DFT results

| Crystal | Symmetry | System | Functional | Remark | Result |
|---|---|---|---|---|---|
| C12H2AgBr2N4 | P-1 | holes | r2SCAN with spin–orbit coupling | The undoped crystal's own electrons and holes change the coefficient by 10 μV/K or more up to 10¹⁸ per cm³ at 300 K, up to 10²⁰ at 600 K and up to 10²⁰ at 900 K, and the second set's often at heavier doping and lower temperature too. Those values hang on the gap, and on giving electrons and holes the same relaxation time. r2SCAN usually makes a gap too narrow. HSE06 gives these bands a gap of 0.55 eV | thermoelectric power at 300 K and a carrier density of 1e+18 cm⁻³ 518 μV/K; thermoelectric power at 300 K and a carrier density of 1e+19 cm⁻³ 452 μV/K; thermoelectric power at 300 K and a carrier density of 1e+20 cm⁻³ 258 μV/K; thermoelectric power at 300 K and a carrier density of 1e+21 cm⁻³ 69 μV/K |
| BiCuO2 | C2/m | free holes | r2SCAN with spin–orbit coupling | The undoped crystal's own electrons and holes change the coefficient by 10 μV/K or more up to 10¹⁹ per cm³ at 900 K, and the second set's often at heavier doping and lower temperature too. Those values, of which some even have their sign reversed, hang on the gap, and on giving electrons and holes the same relaxation time. r2SCAN usually makes a gap too narrow. HSE06 gives these bands a gap of 1.86 eV | thermoelectric power at 300 K and a carrier density of 1e+18 cm⁻³ 742 μV/K; thermoelectric power at 300 K and a carrier density of 1e+19 cm⁻³ 543 μV/K; thermoelectric power at 300 K and a carrier density of 1e+20 cm⁻³ 345 μV/K; thermoelectric power at 300 K and a carrier density of 1e+21 cm⁻³ 148 μV/K |
| Ga2SeS2 | Imm2 | holes | HSE06 with spin–orbit coupling | - | thermoelectric power at 300 K and a carrier density of 1e+18 cm⁻³ 546 μV/K; thermoelectric power at 300 K and a carrier density of 1e+19 cm⁻³ 349 μV/K; thermoelectric power at 300 K and a carrier density of 1e+20 cm⁻³ 168 μV/K; thermoelectric power at 300 K and a carrier density of 1e+21 cm⁻³ 54 μV/K |
| ordered Sc2Se0.5S2.5 | C2/m | free holes | HSE06 with spin–orbit coupling | - | thermoelectric power at 300 K and a carrier density of 1e+18 cm⁻³ 492 μV/K; thermoelectric power at 300 K and a carrier density of 1e+19 cm⁻³ 302 μV/K; thermoelectric power at 300 K and a carrier density of 1e+20 cm⁻³ 157 μV/K; thermoelectric power at 300 K and a carrier density of 1e+21 cm⁻³ 54 μV/K |
| Hf7TiO16 | P-1 | holes | HSE06 | - | thermoelectric power at 300 K and a carrier density of 1e+18 cm⁻³ 676 μV/K; thermoelectric power at 300 K and a carrier density of 1e+19 cm⁻³ 478 μV/K; thermoelectric power at 300 K and a carrier density of 1e+20 cm⁻³ 283 μV/K; thermoelectric power at 300 K and a carrier density of 1e+21 cm⁻³ 97 μV/K |
| Mg2CdZnSe4 | I-42m | holes | r2SCAN with spin–orbit coupling | - | thermoelectric power at 300 K and a carrier density of 1e+18 cm⁻³ 553 μV/K; thermoelectric power at 300 K and a carrier density of 1e+19 cm⁻³ 357 μV/K; thermoelectric power at 300 K and a carrier density of 1e+20 cm⁻³ 174 μV/K; thermoelectric power at 300 K and a carrier density of 1e+21 cm⁻³ 60 μV/K |
| Zn2SnF6 | P-31m | mobile electrons | r2SCAN with spin–orbit coupling | - | thermoelectric power at 300 K and a carrier density of 1e+18 cm⁻³ -419 μV/K; thermoelectric power at 300 K and a carrier density of 1e+19 cm⁻³ -227 μV/K; thermoelectric power at 300 K and a carrier density of 1e+20 cm⁻³ -77 μV/K |
| 1T-ZrSe2 | P-3m1 | free holes | HSE06 with spin–orbit coupling | - | thermoelectric power at 300 K and a carrier density of 1e+18 cm⁻³ 475 μV/K; thermoelectric power at 300 K and a carrier density of 1e+19 cm⁻³ 282 μV/K; thermoelectric power at 300 K and a carrier density of 1e+20 cm⁻³ 116 μV/K; thermoelectric power at 300 K and a carrier density of 1e+21 cm⁻³ 30 μV/K |
| Cs3Mg2Cl7 | I4/mmm | mobile electrons | r2SCAN with spin–orbit coupling | - | thermoelectric power at 300 K and a carrier density of 1e+18 cm⁻³ -396 μV/K; thermoelectric power at 300 K and a carrier density of 1e+19 cm⁻³ -207 μV/K; thermoelectric power at 300 K and a carrier density of 1e+20 cm⁻³ -67 μV/K |
| CsI | Fm-3m | mobile electrons | HSE06 with spin–orbit coupling | - | thermoelectric power at 300 K and a carrier density of 1e+18 cm⁻³ -356 μV/K; thermoelectric power at 300 K and a carrier density of 1e+19 cm⁻³ -171 μV/K; thermoelectric power at 300 K and a carrier density of 1e+20 cm⁻³ -50 μV/K |
| Sr3Ga2N4 | Pnna | electrons | r2SCAN with spin–orbit coupling | - | thermoelectric power at 300 K and a carrier density of 1e+18 cm⁻³ -329 μV/K; thermoelectric power at 300 K and a carrier density of 1e+19 cm⁻³ -149 μV/K; thermoelectric power at 300 K and a carrier density of 1e+20 cm⁻³ -41 μV/K |
| 3R-WS2 | - | free holes | HSE06 with spin–orbit coupling | - | thermoelectric power at 300 K and a carrier density of 1e+18 cm⁻³ 431 μV/K; thermoelectric power at 300 K and a carrier density of 1e+19 cm⁻³ 238 μV/K; thermoelectric power at 300 K and a carrier density of 1e+20 cm⁻³ 83 μV/K; thermoelectric power at 300 K and a carrier density of 1e+21 cm⁻³ 36 μV/K |
| TlDyTe2 | R-3m | free holes | HSE06 | - | thermoelectric power at 300 K and a carrier density of 1e+18 cm⁻³ 289 μV/K; thermoelectric power at 300 K and a carrier density of 1e+19 cm⁻³ 118 μV/K; thermoelectric power at 300 K and a carrier density of 1e+20 cm⁻³ 33 μV/K |
| BaNb2O6 | Pmma | free holes | HSE06 with spin–orbit coupling | - | thermoelectric power at 300 K and a carrier density of 1e+18 cm⁻³ 732 μV/K; thermoelectric power at 300 K and a carrier density of 1e+19 cm⁻³ 533 μV/K; thermoelectric power at 300 K and a carrier density of 1e+20 cm⁻³ 337 μV/K; thermoelectric power at 300 K and a carrier density of 1e+21 cm⁻³ 149 μV/K |
| Ba2Cd2As3 | C2/m | free holes | r2SCAN with spin–orbit coupling | The undoped crystal's own electrons and holes change the coefficient by 10 μV/K or more up to 10¹⁹ per cm³ at 600 K and up to 10¹⁹ at 900 K, and the second set's often at heavier doping and lower temperature too. Those values, of which some even have their sign reversed, hang on the gap, and on giving electrons and holes the same relaxation time. r2SCAN usually makes a gap too narrow. HSE06 gives these bands a gap of 0.65 eV | thermoelectric power at 300 K and a carrier density of 1e+18 cm⁻³ 480 μV/K; thermoelectric power at 300 K and a carrier density of 1e+19 cm⁻³ 283 μV/K; thermoelectric power at 300 K and a carrier density of 1e+20 cm⁻³ 97 μV/K; thermoelectric power at 300 K and a carrier density of 1e+21 cm⁻³ -8 μV/K |
| Sr4SbAsO | I4mm | electrons | HSE06 with spin–orbit coupling | - | thermoelectric power at 300 K and a carrier density of 1e+18 cm⁻³ -346 μV/K; thermoelectric power at 300 K and a carrier density of 1e+19 cm⁻³ -164 μV/K; thermoelectric power at 300 K and a carrier density of 1e+20 cm⁻³ -49 μV/K |